First-principles data

With a hydrogen-like model (on r2SCAN's band mass), we obtain for In incorporated on the Cd sublattice (In_Cd) in BeCdSi2P4 in No. 82 (remark: a hydrogen-like estimate) a donor level below the CBM (HSE06) of 0.04 eV and a HSE06 ionization energy of the deepest defect level, measured from the nearer band edge of 0.04 eV.

With DFT (PBEsol), we obtain for Mg2SiO4 (magnesium orthosilicate) in No. 164 (uniaxial [1-100] strain of +2.4%, laterally clamped) a frequency of the lowest Γ-point optical mode (negative values denote imaginary frequencies) of 148.0 cm-1, an average high-frequency dielectric constant of 2.891 and a zero-frequency electronic refractive index (directional average) of 1.700. When unstrained Mg2SiO4 (forsterite) is measured, the refractive index is 1.67 (at 589 nm, single value for birefringent crystal).